{"compound": "monoclinic Mg4Sr5", "space_group": "C2/m", "method": "r2SCAN meta-GGA", "energy above hull [meV/atom]": 89, "cohesive energy [eV/atom]": 1.74, "density [g/cm³]": 2.36}
{"compound": "ZnSe(100) on top of InGaAs2(001) [zincblende (100)], fit 3", "method": "r2SCAN+rVV10", "shortest distance across [Å]": 2.41}